{"formula": "Zr3Co2Ir", "sg": "Cmmm", "xc": "r2SCAN with spin–orbit coupling", "orbital magnetic moment of cobalt with spins along c [μB]": 0.054, "μ_orb of Co (spins ∥ a) [μB]": 0.055}
{"formula": "Li2VO2F", "sg": "C2/m", "xc": "r2SCAN with spin–orbit coupling", "V orbital moment for magnetization along the b axis [μB]": -0.036}
{"formula": "VFe4", "sg": "I4/m", "xc": "r2SCAN with spin–orbit coupling", "orbital magnetic moment of vanadium with spins along c [μB]": -0.028, "μ_orb of V (spins ∥ a) [μB]": -0.026}
{"formula": "MoCo2Rh", "sg": "Cmcm", "xc": "r2SCAN with spin–orbit coupling", "μ_orb of Mo (spins ∥ a) [μB]": -0.005, "μ_orb of Co (spins ∥ a) [μB]": 0.049, "orbital magnetic moment of cobalt with spins along c [μB]": 0.054, "orbital magnetic moment of rhodium with spins along c [μB]": -0.001}
{"formula": "VRh3Zn2", "sg": "P4/mmm", "xc": "r2SCAN with spin–orbit coupling", "V orbital moment for magnetization along the b axis [μB]": 0.014}
{"formula": "Cr3Co2N", "sg": "P4132", "xc": "r2SCAN with spin–orbit coupling", "Co orbital moment for magnetization along the b axis [μB]": 0.069, "μ_orb of Co (spins ∥ a) [μB]": 0.068}
{"formula": "Ti2VAuC", "sg": "P4/mmm", "xc": "r2SCAN with spin–orbit coupling", "orbital magnetic moment of vanadium with spins along c [μB]": -0.010, "V orbital moment for magnetization along the b axis [μB]": -0.031}
{"formula": "Sc2Co3Pt", "sg": "P63/mmc", "xc": "r2SCAN with spin–orbit coupling", "orbital magnetic moment of cobalt with spins along c [μB]": 0.065, "orbital magnetic moment of platinum with spins along c [μB]": 0.021, "μ_orb of Co (spins ∥ a) [μB]": 0.065, "μ_orb of Pt (spins ∥ a) [μB]": 0.018}
{"formula": "LaCo2Cu", "sg": "R3m", "xc": "r2SCAN with spin–orbit coupling", "orbital magnetic moment of copper with spins along c [μB]": 0.002, "μ_orb of Cu (spins ∥ a) [μB]": 0.003}
{"formula": "Mn2WGe", "sg": "I4/mmm", "xc": "r2SCAN with spin–orbit coupling", "μ_orb of Mn (spins ∥ a) [μB]": 0.042}
{"formula": "Ni9PtGe2", "sg": "P4/mmm", "xc": "r2SCAN with spin–orbit coupling", "orbital magnetic moment of platinum with spins along c [μB]": 0.127, "μ_orb of Pt (spins ∥ a) [μB]": 0.162}
{"formula": "Mg2Al3VS8", "sg": "R-3m", "xc": "r2SCAN with spin–orbit coupling", "μ_orb of V (spins ∥ a) [μB]": -0.032}
{"formula": "Co2Ni3Rh2", "sg": "C2/m", "xc": "r2SCAN with spin–orbit coupling", "Co orbital moment for magnetization along the b axis [μB]": 0.083}
{"formula": "BaCa2VF8", "sg": "P2/m", "xc": "r2SCAN with spin–orbit coupling", "V orbital moment for magnetization along the b axis [μB]": -0.029}
{"formula": "Co3InB", "sg": "Pm-3m", "xc": "r2SCAN with spin–orbit coupling", "μ_orb of Co (spins ∥ a) [μB]": 0.052}
{"formula": "MnNiSi", "sg": "Pnma", "xc": "r2SCAN with spin–orbit coupling", "Ni orbital moment for magnetization along the b axis [μB]": 0.008, "μ_orb of Ni (spins ∥ a) [μB]": 0.006}